Calculated properties

Compound; Symmetry; Theory; Remark; Result
Sr₂Cu₂ZnO₂Se₂; I4/mmm; hybrid DFT (HSE06); -; cell volume V (18 atoms) 305.5 Å³
Zn₄TeSe₃; P4̄3m; r2SCAN+D3(BJ)-ATM; -; "cell volume V 190.7 Å³; number of formula units Z 1"
Ca₃MgC₆; Pm; DFT (r2SCAN); -; cell volume V (10 atoms) 157.5 Å³
Ba₂PtZn; P6₃/mmc; vdW-DF-cx; -; cell volume V (8 atoms) 281.7 Å³
PdTa₂S₄Se₂; C2/m; r2SCAN+D3(BJ); -; "cell volume V 363.8 Å³; number of atoms in the cell 18"
shandite-type Ni₃Sn₂S₂; R3̄m; DFT (r2SCAN); -; "cell volume V (hexagonal axes) 342.3 Å³; number of atoms in the cell 21"
KSrZrNbO₆; P4/nmm; MACE-MPA-0 (machine-learned potential); -; "cell volume V 282.6 Å³; number of atoms in the cell 20; volume per atom 14.13 Å³"
gamma-N; -; HSE06+D3; doubtful: two programs disagree under rev-vdW-DF2; cell volume V (4 atoms) 84.07 Å³
CrPt₆Pb; P4/mmm; DFT (PBEsol); -; "cell volume V 125.2 Å³; number of formula units Z 1"
LuScSe₂BrCl; Pmm2; HSE06+D3; -; cell volume V (6 atoms) 169.0 Å³
LiInO₂; I4̄2d; DFT (r2SCAN); -; "cell volume V 205.5 Å³; number of formula units Z 4"
XeF4; I4/m; rVV10; -; cell volume V (Z = 2) 156.9 Å³
MnRuCo2Pt2Ni2; P4/mmm; SevenNet-0 (machine-learned potential); doubtful: it relaxed to a cell whose proportions differ from the given one's by over 8%; cell volume V (16 atoms) 202.1 Å³
TiPdAu; I4mm; r2SCAN+SOC; -; cell volume V (6 atoms) 95.45 Å³
PtCoNi; P3m1; N12; -; "cell volume V 74.30 Å³; number of formula units Z 2"
SiSe₂; I4/mcm; r2SCAN+D3(BJ); -; "cell volume V 361.0 Å³; number of formula units Z 4"
BaAgSn₃; I4mm; DFT (r2SCAN); -; "cell volume V 290.4 Å³; number of atoms in the cell 10; volume per atom 29.04 Å³"
Sc₂BN₃; P6₃mc; DFT (PBEsol); -; "cell volume V (Z = 2) 139.1 Å³; volume per atom 11.59 Å³"
MgRh₂In; Fm3̄m; DFT (r2SCAN); -; cell volume V (Z = 4) 249.1 Å³
Zr2MoC; P-6m2; r2SCAN+SOC; -; "cell volume V 134.4 Å³; number of atoms in the cell 8"
K₅V₂S₆; C2/c; r2SCAN+rVV10; -; "cell volume V 1501 Å³; number of formula units Z 4"
KNa₂P; Pmmn; LAK; -; cell volume V (Z = 2) 218.7 Å³
Zr₆CoSn₂; P6̄2m; DFT (r2SCAN); -; cell volume V (9 atoms) 192.8 Å³
CsBa₂PCl₂; P6̄m2; DFT-LDA; -; "cell volume V 204.4 Å³; number of formula units Z 1"